Computed values

crystal	space group	system	theory	binding energy relative to the valence band maximum [eV]	XPS binding energy shift [eV]	initial-state BE shift [eV]	final-state contribution to the core-level shift [eV]
ordered PbZr0.5Ti0.5O3	R3m, no. 160	O 1s level, reference: IrO2, in space group 136	DFT-r2SCAN	527.84	-2.16	-3.10	0.94
CuAu-ordered InGaP2	P-4m2	P 2p core level, reference: CoP, in space group 62	DFT-r2SCAN	127.83	-1.67	-2.04	0.37